Within r²SCAN, La₂RhIr₃Ga₄ (P-4m2) is found to have an absorptive part of the interband relative permittivity at 0.5 eV of 45, an absorptive part of the interband relative permittivity at 0.75 eV of 43, an absorptive part of the interband relative permittivity at 1 eV of 33, an absorptive part of the interband relative permittivity at 1.25 eV of 26, an absorptive part of the interband relative permittivity at 1.5 eV of 30 and an absorptive part of the interband relative permittivity at 2 eV of 20.
Yb₃SbBr₃ (Pm-3m) was studied in r2SCAN+rVV10, where its absorptive part of the interband relative permittivity at 0.5 eV equals 13, its absorptive part of the interband relative permittivity at 0.75 eV equals 6.7, its absorptive part of the interband relative permittivity at 1 eV equals 4.2, its absorptive part of the interband relative permittivity at 1.25 eV equals 3.0, its absorptive part of the interband relative permittivity at 1.5 eV equals 2.2 and its absorptive part of the interband relative permittivity at 2 eV equals 2.2.
Within r²SCAN, MgAgInSn (Cm) is found to have an absorptive part of the interband relative permittivity at 0.5 eV of 49, an absorptive part of the interband relative permittivity at 0.75 eV of 68, an absorptive part of the interband relative permittivity at 1 eV of 41, an absorptive part of the interband relative permittivity at 1.25 eV of 31, an absorptive part of the interband relative permittivity at 1.5 eV of 33 and an absorptive part of the interband relative permittivity at 2 eV of 33.
Within r²SCAN, HfIr3Ga2 (P4/mmm) is found to have an absorptive part of the interband relative permittivity at 0.5 eV of 25, an absorptive part of the interband relative permittivity at 0.75 eV of 15, an absorptive part of the interband relative permittivity at 1 eV of 10, an absorptive part of the interband relative permittivity at 1.25 eV of 8.5, an absorptive part of the interband relative permittivity at 1.5 eV of 11 and an absorptive part of the interband relative permittivity at 2 eV of 18.
Within r²SCAN, Ti₃Al₂O (P4₁32) is found to have an absorptive part of the interband relative permittivity at 0.5 eV of 61, an absorptive part of the interband relative permittivity at 0.75 eV of 50, an absorptive part of the interband relative permittivity at 1 eV of 37, an absorptive part of the interband relative permittivity at 1.25 eV of 25, an absorptive part of the interband relative permittivity at 1.5 eV of 23 and an absorptive part of the interband relative permittivity at 2 eV of 21.
Within r²SCAN, HfPd₃Au₂ (Cmmm) is found to have an absorptive part of the interband relative permittivity at 3 eV of 17 and an absorptive part of the interband relative permittivity at 5 eV of 8.6.
Within r²SCAN, Zr₃Si₂ (P4/mbm) is found to have an absorptive part of the interband relative permittivity at 0.5 eV of 59, an absorptive part of the interband relative permittivity at 0.75 eV of 33, an absorptive part of the interband relative permittivity at 1 eV of 25, an absorptive part of the interband relative permittivity at 1.25 eV of 19, an absorptive part of the interband relative permittivity at 1.5 eV of 21 and an absorptive part of the interband relative permittivity at 2 eV of 18.
Sr₂CaSn₆ (C2/m) was studied in r²SCAN, where its absorptive part of the interband relative permittivity at 3 eV equals 16 and its absorptive part of the interband relative permittivity at 5 eV equals 4.6.
MoMnGaC (P6₃mc) was studied in r²SCAN, where its absorptive part of the interband relative permittivity at 0.5 eV equals 9.6, its absorptive part of the interband relative permittivity at 0.75 eV equals 35, its absorptive part of the interband relative permittivity at 1 eV equals 47, its absorptive part of the interband relative permittivity at 1.25 eV equals 29, its absorptive part of the interband relative permittivity at 1.5 eV equals 27 and its absorptive part of the interband relative permittivity at 2 eV equals 23.
RhAu2Zn4 (I4/mmm) was studied in r²SCAN, where its absorptive part of the interband relative permittivity at 3 eV equals 6.7 and its absorptive part of the interband relative permittivity at 5 eV equals 5.4.
La₃Rh₂Zn₉ (Immm) was studied in r²SCAN, where its absorptive part of the interband relative permittivity at 3 eV equals 10 and its absorptive part of the interband relative permittivity at 5 eV equals 6.5.
Within r²SCAN, Pd6Cu5Au (Cmmm) is found to have an absorptive part of the interband relative permittivity at 0.5 eV of 33, an absorptive part of the interband relative permittivity at 0.75 eV of 27, an absorptive part of the interband relative permittivity at 1 eV of 23, an absorptive part of the interband relative permittivity at 1.25 eV of 23, an absorptive part of the interband relative permittivity at 1.5 eV of 27 and an absorptive part of the interband relative permittivity at 2 eV of 18.
Within r²SCAN, Ca₂Cu₄GeP₃ (P-4m2) is found to have an absorptive part of the interband relative permittivity at 0.5 eV of 69, an absorptive part of the interband relative permittivity at 0.75 eV of 39, an absorptive part of the interband relative permittivity at 1 eV of 20, an absorptive part of the interband relative permittivity at 1.25 eV of 17, an absorptive part of the interband relative permittivity at 1.5 eV of 10 and an absorptive part of the interband relative permittivity at 2 eV of 6.0.
Within r²SCAN, V₂Co₉Pd (P4/mmm) is found to have an absorptive part of the interband relative permittivity at 0.5 eV of 95, an absorptive part of the interband relative permittivity at 0.75 eV of 71, an absorptive part of the interband relative permittivity at 1 eV of 54, an absorptive part of the interband relative permittivity at 1.25 eV of 53, an absorptive part of the interband relative permittivity at 1.5 eV of 48 and an absorptive part of the interband relative permittivity at 2 eV of 32.
Within r²SCAN, Sc2AgSn4 (I4/mmm) is found to have an absorptive part of the interband relative permittivity at 0.5 eV of 24, an absorptive part of the interband relative permittivity at 0.75 eV of 24, an absorptive part of the interband relative permittivity at 1 eV of 27, an absorptive part of the interband relative permittivity at 1.25 eV of 36, an absorptive part of the interband relative permittivity at 1.5 eV of 33 and an absorptive part of the interband relative permittivity at 2 eV of 24.
YB (Cmcm) was studied in r2SCAN+rVV10, where its absorptive part of the interband relative permittivity at 0.5 eV equals 27, its absorptive part of the interband relative permittivity at 0.75 eV equals 19, its absorptive part of the interband relative permittivity at 1 eV equals 15, its absorptive part of the interband relative permittivity at 1.25 eV equals 19, its absorptive part of the interband relative permittivity at 1.5 eV equals 15 and its absorptive part of the interband relative permittivity at 2 eV equals 10.
Within r²SCAN, CaPdAu2 (R-3m) is found to have an absorptive part of the interband relative permittivity at 3 eV of 8.6 and an absorptive part of the interband relative permittivity at 5 eV of 4.6.
Y₂RhAl₃ (P6₃/mmc) was studied in r²SCAN, where its absorptive part of the interband relative permittivity at 3 eV equals 14 and its absorptive part of the interband relative permittivity at 5 eV equals 8.5.
Ta₃NbGa₂C₂ (P3m1) was studied in r²SCAN, where its absorptive part of the interband relative permittivity at 0.5 eV equals 28, its absorptive part of the interband relative permittivity at 0.75 eV equals 25, its absorptive part of the interband relative permittivity at 1 eV equals 23, its absorptive part of the interband relative permittivity at 1.25 eV equals 22, its absorptive part of the interband relative permittivity at 1.5 eV equals 22 and its absorptive part of the interband relative permittivity at 2 eV equals 16.
CrMn₂Co (P4/mmm) was studied in r²SCAN, where its absorptive part of the interband relative permittivity at 0.5 eV equals 45, its absorptive part of the interband relative permittivity at 0.75 eV equals 36, its absorptive part of the interband relative permittivity at 1 eV equals 26, its absorptive part of the interband relative permittivity at 1.25 eV equals 23, its absorptive part of the interband relative permittivity at 1.5 eV equals 28 and its absorptive part of the interband relative permittivity at 2 eV equals 22.
Within r²SCAN, Sc₄MgZn₅ (P4/mmm) is found to have an absorptive part of the interband relative permittivity at 3 eV of 11 and an absorptive part of the interband relative permittivity at 5 eV of 6.5.
Y₅Pt₂Ge₅ (C2/m) was studied in r²SCAN, where its absorptive part of the interband relative permittivity at 0.5 eV equals 45, its absorptive part of the interband relative permittivity at 0.75 eV equals 42, its absorptive part of the interband relative permittivity at 1 eV equals 31, its absorptive part of the interband relative permittivity at 1.25 eV equals 25, its absorptive part of the interband relative permittivity at 1.5 eV equals 23 and its absorptive part of the interband relative permittivity at 2 eV equals 16.
Within r²SCAN, Mg₈RhAg₂ (Immm) is found to have an absorptive part of the interband relative permittivity at 0.5 eV of 79, an absorptive part of the interband relative permittivity at 0.75 eV of 61, an absorptive part of the interband relative permittivity at 1 eV of 40, an absorptive part of the interband relative permittivity at 1.25 eV of 26, an absorptive part of the interband relative permittivity at 1.5 eV of 16 and an absorptive part of the interband relative permittivity at 2 eV of 17.
Within r²SCAN, ScIrGe (P-62m) is found to have an absorptive part of the interband relative permittivity at 0.5 eV of 20, an absorptive part of the interband relative permittivity at 0.75 eV of 24, an absorptive part of the interband relative permittivity at 1 eV of 16, an absorptive part of the interband relative permittivity at 1.25 eV of 18, an absorptive part of the interband relative permittivity at 1.5 eV of 17 and an absorptive part of the interband relative permittivity at 2 eV of 15.
Within r²SCAN, Ti2NiCu (P4/mmm) is found to have an absorptive part of the interband relative permittivity at 3 eV of 15 and an absorptive part of the interband relative permittivity at 5 eV of 14.
Within r²SCAN, YFe₂Co₂ (I4/mmm) is found to have an absorptive part of the interband relative permittivity at 0.5 eV of 39, an absorptive part of the interband relative permittivity at 0.75 eV of 42, an absorptive part of the interband relative permittivity at 1 eV of 29, an absorptive part of the interband relative permittivity at 1.25 eV of 24, an absorptive part of the interband relative permittivity at 1.5 eV of 23 and an absorptive part of the interband relative permittivity at 2 eV of 25.
Within r²SCAN, CsPb2F7 (Cmmm) is found to have an absorptive part of the interband relative permittivity at 3 eV of 0.33 and an absorptive part of the interband relative permittivity at 5 eV of 1.9.
Zr₂Ni₆Zn (C2/m) was studied in r²SCAN, where its absorptive part of the interband relative permittivity at 0.5 eV equals 113, its absorptive part of the interband relative permittivity at 0.75 eV equals 65, its absorptive part of the interband relative permittivity at 1 eV equals 53, its absorptive part of the interband relative permittivity at 1.25 eV equals 45, its absorptive part of the interband relative permittivity at 1.5 eV equals 34 and its absorptive part of the interband relative permittivity at 2 eV equals 20.
Within r²SCAN, CaGeSi (R-3m) is found to have an absorptive part of the interband relative permittivity at 0.5 eV of 0.13, an absorptive part of the interband relative permittivity at 0.75 eV of 0.30, an absorptive part of the interband relative permittivity at 1 eV of 1.4, an absorptive part of the interband relative permittivity at 1.25 eV of 2.9, an absorptive part of the interband relative permittivity at 1.5 eV of 3.8 and an absorptive part of the interband relative permittivity at 2 eV of 9.2.
SrLaGe4 (I-4m2) was studied in r²SCAN, where its absorptive part of the interband relative permittivity at 3 eV equals 16 and its absorptive part of the interband relative permittivity at 5 eV equals 7.8.
Within r²SCAN, Cr4SnGeN2 (P-6m2) is found to have an absorptive part of the interband relative permittivity at 3 eV of 17 and an absorptive part of the interband relative permittivity at 5 eV of 9.3.
Within r²SCAN, Cu₂AuGe (Pnma) is found to have an absorptive part of the interband relative permittivity at 0.5 eV of 101, an absorptive part of the interband relative permittivity at 0.75 eV of 68, an absorptive part of the interband relative permittivity at 1 eV of 47, an absorptive part of the interband relative permittivity at 1.25 eV of 37, an absorptive part of the interband relative permittivity at 1.5 eV of 27 and an absorptive part of the interband relative permittivity at 2 eV of 20.